Compound, Space group, Theory, Surface formation energy per unit area [J m⁻²], Electron work function [eV]
Cs₆HfS₄, P6₃mc, "r2SCAN+rVV10, for its lowest face", 0.14, 1.84